Calculated properties

silver bismuth telluride (space group P63mc, no. 186) by r²SCAN+rVV10 → volume of the unit cell (8 atoms) 259.2 Å³
Mg4Sc4ZnNi (space group Cmmm, no. 65) by BEEF-vdW → unit cell volume 418.9 Å³, number of atoms in the cell 20, volume per atom 20.94 Å³
Cd2SeS (space group P-4m2) by PBEsol → unit-cell volume 105.9 Å³, number of atoms in the cell 4
BAsTe3 (space group Pc) by r²SCAN+rVV10 → volume of the unit cell 327.4 Å³, number of formula units Z 2
CaMg3GeN4 (space group Cm, no. 8) by HSE06 → conventional cell volume 229.3 Å³, number of formula units Z 2
PdAu3 (space group Pmm2, no. 25) by OFR2 → unit cell volume 66.10 Å³, number of atoms in the cell 4
ScMn4AlO7 (space group P63/mmc, no. 194) by PBE+U → cell volume V (26 atoms) 330.5 Å³
AuNi2InSn4 (space group P-3m1, no. 164) by HSE12 → conventional cell volume (8 atoms) 163.5 Å³
LiAlB2O5 (space group C2/c, no. 15) by r2SCAN → cell volume V (72 atoms) 805.7 Å³
Bi2AsS (space group R-3m) by r²SCAN+rVV10 → cell volume (hexagonal axes, Z = 3) 309.6 Å³
TiAl2Si (space group I-4m2, no. 119) by OFR2 → cell volume 116.2 Å³, number of atoms in the cell 8
ScAg3GaBi3 (space group Pmm2) by r²SCAN+rVV10 → unit cell volume 369.6 Å³, number of formula units Z 2